DFT results

[DFT (r2SCAN)] hexagonal magnesium diboride, substitutional Ru on the Mg site (Ru_Mg), 1-in-18 replacement: lattice parameter a = 3.055 Å, unit-cell parameter c = 3.499 Å, average distance from the dopant site to its 12 nearest neighbors = 2.447 Å, relative change in volume per atom = -1.229 %
[r2SCAN+rVV10] calcium indium arsenide CaIn2As2 (space group P6_3/mmc): magnetic moment per atom = 0.00 μB/atom
[DFT (r2SCAN)] Sr2La8Si5CO26(111) surface (space group P1): surface formation energy = 1.09 J m⁻²
[DFT (r2SCAN)] TiMo5Ga2 intermetallic (space group P-4m2): EFG V_zz (Ti) = 0.92 ×10²¹ V/m², quadrupole asymmetry parameter for titanium = 0.00, magnitude of C_Q(Ti) = 5.47 MHz, highest-frequency Ti NQR line = 1.17 MHz, EFG V_zz (Ga) = -0.67 ×10²¹ V/m², quadrupole asymmetry parameter for gallium = 0.01
[hybrid DFT (HSE06)] Zn3V4(PO4)6(001) surface (space group P-1), O termination above V, O and P, from the bulk band edges: E_vac − E_CBM = 3.56 eV
[rev-vdW-DF2] ScInTe3 (space group R3m): formation energy from the elements = -0.74 eV atom⁻¹
[r2SCAN+rVV10 with HSE06 band edges] C2/m Ga2O3(100) on P31c Si3N4(10-10): valence band offset of Ga2O3 with respect to Si3N4 = -1.27 eV, conduction band offset of Ga2O3 with respect to Si3N4 = -3.25 eV
[r2SCAN+D4] chalcopyrite AISe (space group I-42d) (remark: doubtful: it includes the strain energy of another functional's geometry): formation energy from the elements = -0.52 eV atom⁻¹ [experiment: formation enthalpy -241.8 kJ/mol, or -0.6265 eV/atom]